formula; symmetry; case; theory; result
MgCN2; I-4m2; -; GGA-PBEsol; "lowest optical phonon at the zone centre (negative if imaginary) 170.9 cm⁻¹; mean electronic relative permittivity 2.824; long-wavelength refractive index (mean over directions) 1.681; birefringence (extraordinary less ordinary index) 0.449"
MoPtAl2; P4/mmm; -3% (001) biaxial strain; rev-vdW-DF2; lowest optical phonon at the zone centre (negative if imaginary) 116.1 cm⁻¹
CsRb3K2As2; P3m1; -; SevenNet-0 (machine-learned potential); lowest optical phonon at the zone centre (negative if imaginary) 35.87 cm⁻¹
AlCl3; R-3; at 1.5 GPa; HSE06+D3; lowest optical phonon at the zone centre (negative if imaginary) 121.0 cm⁻¹
CdSe; P4_2/mnm; -; bond-order (force field); lowest optical phonon at the zone centre (negative if imaginary) 23.16 cm⁻¹
Ga3BN2P2; P-4m2; -; MACE-MPA-0 (machine-learned potential); lowest optical phonon at the zone centre (negative if imaginary) 98.28 cm⁻¹
Nb2V3Fe; R-3m; -; SevenNet-l3i5 (machine-learned potential); lowest optical phonon at the zone centre (negative if imaginary) 98.89 cm⁻¹
Cs2HSeI; P21/m; -; r2SCAN meta-GGA; "lowest optical phonon at the zone centre (negative if imaginary) 19.40 cm⁻¹; mean electronic relative permittivity 2.727; long-wavelength refractive index (mean over directions) 1.651"
GeSi10C; P3m1; -3% (0001) biaxial strain; GFN1-xTB (tight binding); lowest optical phonon at the zone centre (negative if imaginary) 54.25 cm⁻¹
KTlCu4Nb2S8; Pm; -2% (100) biaxial strain; r2SCAN meta-GGA; "lowest optical phonon at the zone centre (negative if imaginary) 10.44 cm⁻¹; mean electronic relative permittivity 5.938; long-wavelength refractive index (mean over directions) 2.437"
TiIr; Pmma; -; MACE-MPA-0 (machine-learned potential); lowest optical phonon at the zone centre (negative if imaginary) 77.80 cm⁻¹
Hf2ScN; P6_3/mmc; -; PET-OMAD-S (machine-learned potential); lowest optical phonon at the zone centre (negative if imaginary) 35.63 cm⁻¹